{"formula": "chalcopyrite CuGaTe2", "sg": "I-42d, No. 122", "experimental value": "band gap = 1.23 eV (chalcopyrite)", "xc": "LDA", "computed direct gap E_g,dir [eV]": 0.205}
{"formula": "AuS2I", "sg": "C2221, No. 20", "xc": "SCAN+rVV10", "computed direct gap E_g,dir [eV]": 0.775}
{"formula": "BiSbTe3", "case": "nanosheet, ε_xx = +4%, other strain components zero, x ∥ shortest lattice vector", "xc": "PBEsol+D3(BJ)", "computed direct gap E_g,dir [eV]": 0.867}
{"formula": "MgAg2GeSe4", "sg": "I-42m", "xc": "N12", "computed direct gap E_g,dir [eV]": 0.275}
{"formula": "GaAlB2N4", "sg": "Pm, No. 6", "case": "(010) biaxial strain, ε_∥ = +3%, ε_⊥ = 0", "xc": "DSH", "computed direct gap E_g,dir [eV]": 5.316}
{"formula": "Rb2LiIrH6", "sg": "P-3m1, No. 164", "xc": "HSEsol+SOC", "computed direct gap E_g,dir [eV]": 4.349}
{"formula": "chalcopyrite ZnSnAs2", "sg": "I-42d", "case": "+1.6% uniaxial strain along [110]", "experimental value": "unstrained ZnSnAs2 (chalcopyrite, I-42d): band gap = 0.73 eV (at Γ)", "xc": "MVS", "computed direct gap E_g,dir [eV]": 1.395}
{"formula": "Si5Ge6C", "sg": "P3m1, No. 156", "xc": "SOGGA11-X", "remark": "doubtful", "computed direct gap E_g,dir [eV]": 0.996}
{"formula": "Ba3La4O9", "sg": "R3", "xc": "AM05", "computed direct gap E_g,dir [eV]": 3.066}
{"formula": "AgCu2AsTe4", "sg": "I-42m, No. 121", "xc": "HISS", "remark": "doubtful", "computed direct gap E_g,dir [eV]": 0.708}
{"formula": "Cd4HgSe2Te3", "sg": "R3m, No. 160", "case": "under 2 GPa pressure", "xc": "HSE", "computed direct gap E_g,dir [eV]": 0.823}
{"formula": "Pb2AlNbO6", "sg": "Fm-3m, No. 225", "case": "+2.4% uniaxial deformation along [110]", "xc": "DD-RSH-CAM", "computed direct gap E_g,dir [eV]": 4.470}